formula & symmetry & system & method & min. optical phonon freq. at Γ (imag. as negative) [cm-1] \\
\hline
CoPtSi$_{4}$ & #123 & - & SevenNet-0 (machine-learned potential) & 39.22 \\
Ta$_{2}$Pb & #139 & -3.6% biaxial strain in (110), no Poisson relaxation & r²SCAN & 128.9 \\
Zr$_{2}$NbC & #187 & - & PBEsol & -97.41 \\
Cd$_{3}$Zn$_{2}$Se$_{2}$Te$_{3}$ & #160 & (0001) biaxial strain, ε = +0.75% & Stillinger-Weber (force field) & 34.20 \\